DFT results

r2SCAN+U run on Ni2RbF6 (space group Fd-3m, #227) finished: ε2^inter(3 eV) = 0.87, ε2^inter(5 eV) = 0.31
r2SCAN meta-GGA run on ZnAgY4 (space group P4/mmm, #123) finished: B0 = 54 GPa